First-principles data

formula	space group	system	theory	cubic forces at classical thermal displacements percent of harmonic	four phonon percent of heat carrying phonons scattering	tunnelling percent of conductivity
Sr4PdO6	R-3c	at 600 K	r2SCAN	22	10	24
BaCa₂Te₃	P3̄m1	at a temperature of 600 K	r2SCAN+rVV10	29	17	7
Ca₃Cu₂Zn₂As₄	P3̄m1	at a temperature of 300 K	r2SCAN	22	7	4
TiRhAs	F4̄3m	at a temperature of 600 K	r2SCAN	19	8	1